Calculated properties

Formula, Space group, System, Theory, Remark, Result
orthorhombic Sr₂Rh₃Ge₂, Pmma, -, r2SCAN, -, cell volume per atom 22 Å3/atom
orthorhombic LiLaTi₂O₆, Amm2, -, SevenNet-0 (machine-learned potential), -, lowest zone-center optical phonon frequency (negative if imaginary) -200.4 cm⁻¹
monoclinic BiGeF₇, P2₁, -, r2SCAN, signs depend on the cell's orientation, r12^el -0.22 pm/V; r22^el 0.20 pm/V; r61^el -0.22 pm/V; r43^el -0.05 pm/V; r32^el -0.05 pm/V; r63^el -0.06 pm/V
tetragonal Ba₂YO₃F, P4/nmm, -, r2SCAN, -, C11 135 GPa; C12 52.6 GPa; C13 57.0 GPa; C33 147 GPa; C44 28.8 GPa; C66 45.7 GPa
monoclinic Ta₂Nb₂In, C2/m, -, r2SCAN, -, real relative permittivity (n² − k²) at 633 nm 0.87; Im(ε) at 633 nm 27
rhombohedral Mg₄AuZn₃(101̄0), R3̄m, 6.6 Å thick film, HSE03, -, vacuum work function 3.9 eV
tetragonal SrMnRuAs₂, I4̄m2, -, r2SCAN with spin–orbit coupling, -, magnetocrystalline anisotropy constant 0.29 MJ/m³
beta-Mn-type W₃Al₂C(111), -, -, r2SCAN, -, surface energy 2.3 J/m^2
Pd3Ag5, R-3m, -, r2SCAN, -, "ω_p,mid/ω_p,max (principal values) 0.96; flat-surface solar absorptance 33 %; visible light transmission (VLT) at 10 nm film thickness 30 %; localized surface plasmon resonance quality factor −ε_1/ε_2 at 633 nm 0.46; power reflection coefficient at 633 nm 60 %; polarization-dependent reflectance difference (633 nm) 2 points"
tetragonal CaNb₂Tc₃, P4/mmm, -, PBEsol, -, net magnetization 0.0 Bohr magnetons per atom
rhombohedral Rb₂(SeH)I, R3m, -, r2SCAN+rVV10, -, shear modulus 6 GPa; Young modulus 15 GPa
monoclinic BiTaO₄, Cm, -, r2SCAN, -, C46 -4.7 GPa
monoclinic Sn₅Se₂I₆, C2/m, -, G0W0@r2SCAN (with r2SCAN's spin-orbit coupling added), -, theoretical smallest direct gap from G0W0 with spin-orbit coupling 2.10 eV; theoretical energy difference between the lowest direct and fundamental quasiparticle gaps (G₀W₀ including spin–orbit coupling) 0.12 eV
monoclinic Sr₂Bi₂O₂Te₃, C2/m, -, r2SCAN+rVV10, -, nearest-neighbour bond length d(Bi–O) 2.12 Å; nearest-neighbour bond length d(Sr–O) 2.47 Å; nearest-neighbour bond length d(Bi–Te) 3.09 Å
orthorhombic Ir₃Ge₂, Cmcm, -, r2SCAN, -, theoretical SOC-corrected band gap 0.00 eV
AgGaSnTe4, I-4, -, HSE06 with spin–orbit coupling, -, intrinsic σ/τ along the a axis at 600 K 0.00021 ×10¹⁸ per Ω m s; intrinsic σ/τ along the a axis at 900 K 0.0094 ×10¹⁸ per Ω m s; ratio of c-axis electrical conductivity to relaxation time at 600 K without doping 0.00021 ×10¹⁸ per Ω m s; ratio of c-axis electrical conductivity to relaxation time at 900 K without doping 0.0097 ×10¹⁸ per Ω m s
Zr4Sn2CN, P-3m1, "(11-20) surface, 8.3 Å film", r2SCAN, -, surface energy 1.7 J/m^2
rhombohedral Tl₂PbPo₂, R3̄m, -, r2SCAN+rVV10, -, occupation n_6s per Tl atom 1.7; normalized first moment of the occupied Tl 6s projected density of states about the VBM -5.75 eV; occupation n_6p per Tl atom 1.3; normalized first moment of the occupied Tl 6p projected density of states about the VBM -3.57 eV; occupation n_6s per Pb atom 1.9; normalized first moment of the occupied Pb 6s projected density of states about the VBM -8.09 eV
P4/mmm FePt(001) on I-42m Cu2CdSnS4(001), -, -, r2SCAN+rVV10, this method failed a lab check: work of separation, ideal work of separation 2.24 J/m^2
tetragonal CoNiPt₄, P4/mmm, -, r2SCAN, -, saturation magnetisation μ_0M_s 0.63 T; spin polarization at the Fermi level -56 %
monoclinic KBPO₄F, Cc, -, r2SCAN, signs depend on the cell's orientation, piezoelectric constant e11 0.04 C/m²; piezoelectric constant e12 0.09 C/m²; piezoelectric constant e13 0.01 C/m²; piezoelectric constant e15 0.08 C/m²; piezoelectric constant e24 0.03 C/m²; piezoelectric constant e26 0.14 C/m²
tetragonal Hf₂GaAs₃, P4̄m2, -, r2SCAN, -, K_0 119 GPa
trigonal NiGa₂Se₄, P3̄m1, -, r2SCAN+rVV10, -, occupation n_3d per Ni atom 8.5; normalized first moment of the occupied Ni 3d projected density of states about the VBM -2.29 eV; occupation n_4s per Ga atom 1.1; normalized first moment of the occupied Ga 4s projected density of states about the VBM -7.90 eV; occupation n_4p per Ga atom 1.7; occupation n_4p per Se atom 4.5
orthorhombic Mg₂TlSn₂As₅, C222₁, -, r2SCAN+rVV10, -, mass density 5.18 g/cm3; energy relative to competing phases 56 meV/atom; atomization energy per atom 3.09 eV per atom
monoclinic Pa₆PS₅, C2/m, -, HSE06, -, magnitude of the largest Pa magnetic moment within atomic spheres 0.81 μB
orthorhombic CrO₂(001), Pmmn, -, r2SCAN+rVV10, -, surface energy 0.2 J/m^2
triclinic Cr₇(PO₄)₆, P1̄, -, r2SCAN+U, -, distance to the convex hull 9 meV/atom; mass density 3.83 g/cm3
rhombohedral In₆Al₇(101̄1), R3̄m, 9.5 Å thick film, HSE06, -, DOS within ~0.2 eV of E_F 0.366 states/eV per atom
orthorhombic Sr₃In₂GeSi, Imm2, -, r2SCAN, -, unscreened plasma energy of the conduction electrons 2.41 eV; minimum Drude plasma frequency over polarization directions 0.92 eV; first (lowest) plasmon energy 0.67 eV; onset of interband transitions 0.70 eV; width of the transparent region above the plasmon frequency 0.03 eV; solar absorptance α_s (opaque) 58 %
LaCoRu, Imma, -, r2SCAN, -, CIELAB lightness L* 80; CIE a* 2; b* coordinate in CIELAB colour space 1; C* 3
AgH2Cl4, P-1, -, r2SCAN+rVV10, -, electron effective mass along a direction 5° from [100] 4.3 m0; m_e* at 4° from [011̄] 5.4 m0
CrB-type TaB, -, +1.5% [001] uniaxial strain, r2SCAN, -, lowest zone-center optical phonon frequency (negative if imaginary) 168.4 cm⁻¹